Calculated properties

According to PBE0, a nitrogen-for-oxygen substitution neighboring a vacant oxygen site (N_{O}–Va_{O}) in monoclinic hafnium(IV) oxide (P2₁/c) (remark: N_O–v_O(+6) may not be converged; the host may rearrange around N_O–v_O(+5)) has a transition level (+6/+5) above E_v of 1.37 eV.
At the HSE06 level, a bromine-for-selenium substitution (Br_{Se}) in TeSe₅ (C2) (4c (0.11, 0.61, 0.34)) shows a donor level (+1/0) above E_v of 0.76 eV, a donor level (+1/0) below E_c of 0.62 eV, an acceptor level (0/-1) above E_v of 0.96 eV and an acceptor level (0/-1) below E_c of 0.42 eV.
At the HSE06 level, a potassium-for-tin substitution neighboring a vacant oxygen site (K_{Sn}–Va_{O}) in alpha-tin(II) oxide (P4/nmm) (remark: at or just beyond a band edge in HSE06) shows a transition level (+1/-1) above E_v of 0.66 eV.
At the PBE0 level, C on N's site next to a vacancy of N in Si2N2O (Cmc21) (remark: C_N–v_N(+1) can rearrange into a lower defect; C_N–v_N can rearrange into a lower defect) shows a double donor level (+2/+1) above E_v of 0.85 eV.
At the r²SCAN+rVV10 with HSE06 band edges level, a hydrogen interstitial defect (Hᵢ) in Cu₂SiTe₃ (Cc) shows an acceptor level (0/-1) above E_v of 0.03 eV and an acceptor level (0/-1) below E_c of 0.84 eV.
At the HSE06 level, a nitrogen self-interstitial (Nᵢ) in Ba₂Si₅N₈ (Pmn2₁) shows a donor level (+1/0) above E_v of 0.93 eV, a donor level (+1/0) below E_c of 3.20 eV, an acceptor level (0/-1) above E_v of 2.08 eV, an acceptor level (0/-1) below E_c of 2.05 eV, a transition level (-1/-3) above E_v of 3.44 eV and a transition level (-1/-3) below E_c of 0.69 eV.
At the r²SCAN with HSE06 band edges level, a vacant indium site (Va_{In}) in bixbyite diindium trioxide (24d: 0.28, 0, 0.25) (remark: further charges may be stable) shows an acceptor level (0/-1) above E_v of 1.95 eV, an acceptor level (0/-1) below E_c of 0.64 eV, a double acceptor level (-1/-2) above E_v of 2.05 eV, a double acceptor level (-1/-2) below E_c of 0.55 eV, a triple acceptor level (-2/-3) above E_v of 2.07 eV and a triple acceptor level (-2/-3) below E_c of 0.52 eV.
According to HSE06, a carbon-for-oxygen substitution (C_{O}) in sodium silver oxide Na₃AgO₂ (Ibam) has a donor level (+1/0) above E_v of 1.06 eV and a donor level (+1/0) below E_c of 1.21 eV.
At the DD-RSH-CAM level, a fluorine-for-tellurium substitution (F_{Te}) in scandium sesquitelluride (Sc₂Te₃) (Fddd) (Wyck. 16e, frac. coords [0.38, 0.12, 0.12]) shows a donor level (+1/0) above E_v of 0.68 eV and a donor level (+1/0) below E_c of 0.00 eV.
At the r²SCAN with HSE06 band edges level, a potassium-for-barium substitution (K_{Ba}) in Ba₃(VO)₂(PO₄)₄ (P-1) (lattice site 2i, frac. coords [0.42, 0.79, 0.41]) (remark: further charges may be stable) shows an acceptor level (0/-1) above E_v of 1.18 eV and an acceptor level (0/-1) below E_c of 2.04 eV.
At the r²SCAN with HSE06 band edges level, V on Zn's site in Ba3SrZn2W2O12 (R3m) (site 3a at 0 0 0.12) (remark: further charges may be stable) shows a triple donor level (+3/+2) above E_v of 2.71 eV, a triple donor level (+3/+2) below E_c of 1.78 eV, a double donor level (+2/+1) above E_v of 2.95 eV, a double donor level (+2/+1) below E_c of 1.54 eV, a donor level (+1/0) above E_v of 3.27 eV and a donor level (+1/0) below E_c of 1.22 eV.
At the HSE06 level, a carbon-for-antimony substitution (C_{Sb}) in tantalum ruthenium antimonide TaRuSb (F-43m) shows a transition level (+3/+1) above E_v of 0.27 eV, a transition level (+3/+1) below E_c of 1.02 eV, a donor level (+1/0) above E_v of 0.43 eV, a donor level (+1/0) below E_c of 0.87 eV, an acceptor level (0/-1) above E_v of 0.57 eV and an acceptor level (0/-1) below E_c of 0.73 eV.
According to HSE06, a promethium-for-calcium substitution (Pm_{Ca}) in monoclinic Sr₂CaWO₆ (remark: further charges may be stable; 4f levels left out) has a donor level (+1/0) above E_v of 4.31 eV and a donor level (+1/0) below E_c of 0.32 eV.
According to r²SCAN+rVV10 with HSE06 band edges, a manganese-for-indium substitution (Mn_{In}) in Ag₂In₂Te₃S (C2) has an acceptor level (0/-1) above E_v of 0.18 eV and an acceptor level (0/-1) below E_c of 0.88 eV.
At the DD-RSH-CAM level, Mg on Al's site in monoclinic AlNbO4 (C2/m) shows a transition level (+1/-1) above E_v of 1.84 eV and a transition level (+1/-1) below E_c of 4.80 eV.
According to HSE06, a chlorine-for-oxygen substitution (Cl_{O}) in spinel dimagnesium silicate (remark: further charges may be stable) has a transition level (+1/-1) above E_v of 5.57 eV and a transition level (+1/-1) below E_c of 1.42 eV.